* YbNiAl [P-62m]: DFT-r2SCAN volume-normalised absorption cross-section of a small spherical particle in water over 400–700 nm 19 μm²/μm³, volume-normalised absorption cross-section of a small spherical particle in water over 700–1350 nm 5.1 μm²/μm³
* tetragonal FePd₆Rh [P4/mmm]: DFT-r2SCAN volume-normalised absorption cross-section of a small spherical particle in water over 400–700 nm 12 μm²/μm³, volume-normalised absorption cross-section of a small spherical particle in water over 700–1350 nm 3.2 μm²/μm³
* tetragonal Ag₃Al₄AuCa₂ [P4̄m2]: DFT-r2SCAN volume-normalised absorption cross-section of a small spherical particle in water over 400–700 nm 28 μm²/μm³, volume-normalised absorption cross-section of a small spherical particle in water over 700–1350 nm 4.1 μm²/μm³
* orthorhombic B₂NiTi₂ [Cmmm]: DFT-r2SCAN volume-normalised absorption cross-section of a small spherical particle in water over 400–700 nm 12 μm²/μm³, volume-normalised absorption cross-section of a small spherical particle in water over 700–1350 nm 6.9 μm²/μm³
* orthorhombic BiSnTi [Fddd]: DFT-r2SCAN volume-normalised absorption cross-section of a small spherical particle in water over 400–700 nm 11 μm²/μm³, volume-normalised absorption cross-section of a small spherical particle in water over 700–1350 nm 4.0 μm²/μm³
* monoclinic Ca₃Ge₄Zn₂ [C2/m]: DFT-r2SCAN volume-normalised absorption cross-section of a small spherical particle in water over 400–700 nm 8.8 μm²/μm³, volume-normalised absorption cross-section of a small spherical particle in water over 700–1350 nm 3.5 μm²/μm³
* tetragonal Co₂MnMo [P4/mmm]: DFT-r2SCAN volume-normalised absorption cross-section of a small spherical particle in water over 400–700 nm 8.5 μm²/μm³, volume-normalised absorption cross-section of a small spherical particle in water over 700–1350 nm 4.7 μm²/μm³
* monoclinic Se₅Sn₅Te [C2/m]: r2SCAN+rVV10 volume-normalised absorption cross-section of a small spherical particle in water over 400–700 nm 10 μm²/μm³, volume-normalised absorption cross-section of a small spherical particle in water over 700–1350 nm 5.1 μm²/μm³
* tetragonal PbPd₅Si [P4/mmm]: DFT-r2SCAN volume-normalised absorption cross-section of a small spherical particle in water over 400–700 nm 17 μm²/μm³, volume-normalised absorption cross-section of a small spherical particle in water over 700–1350 nm 3.3 μm²/μm³
* Pt2Te4Cl [R-3m]: r2SCAN+rVV10 volume-normalised absorption cross-section of a small spherical particle in water over 400–700 nm 12 μm²/μm³, volume-normalised absorption cross-section of a small spherical particle in water over 700–1350 nm 4.2 μm²/μm³
* monoclinic Cu₃SSe₃Sn [Cm]: DFT-r2SCAN volume-normalised absorption cross-section of a small spherical particle in water over 400–700 nm 12 μm²/μm³, volume-normalised absorption cross-section of a small spherical particle in water over 700–1350 nm 13 μm²/μm³
* tetragonal As₂Nb₃ [P4/m]: DFT-r2SCAN volume-normalised absorption cross-section of a small spherical particle in water over 400–700 nm 14 μm²/μm³, volume-normalised absorption cross-section of a small spherical particle in water over 700–1350 nm 4.8 μm²/μm³
* orthorhombic Ag₈Al₄Ga [Amm2]: DFT-r2SCAN volume-normalised absorption cross-section of a small spherical particle in water over 400–700 nm 14 μm²/μm³, volume-normalised absorption cross-section of a small spherical particle in water over 700–1350 nm 3.1 μm²/μm³
* orthorhombic Ir₃Nb₂Rh [Cmmm]: DFT-r2SCAN volume-normalised absorption cross-section of a small spherical particle in water over 400–700 nm 6.6 μm²/μm³, volume-normalised absorption cross-section of a small spherical particle in water over 700–1350 nm 2.7 μm²/μm³
* monoclinic Al₁₁LaRh [C2/m]: DFT-r2SCAN volume-normalised absorption cross-section of a small spherical particle in water over 400–700 nm 9.6 μm²/μm³, volume-normalised absorption cross-section of a small spherical particle in water over 700–1350 nm 2.2 μm²/μm³
* hexagonal As₃Rh₆ScSi [P6̄m2]: DFT-r2SCAN volume-normalised absorption cross-section of a small spherical particle in water over 400–700 nm 12 μm²/μm³, volume-normalised absorption cross-section of a small spherical particle in water over 700–1350 nm 4.9 μm²/μm³